{"compound": "Co78Fe6P16 amorphous alloy (at.%)", "method": "r2SCAN meta-GGA", "remark": "a learned potential made the glass; this method failed its lab check", "lattice thermal conductivity at 300 K [W m⁻¹ K⁻¹]": 0.92}
{"compound": "amorphous Co74B20P6", "method": "r2SCAN meta-GGA", "remark": "a learned potential made the glass; this method failed its lab check", "lattice thermal conductivity at 300 K [W m⁻¹ K⁻¹]": 0.92}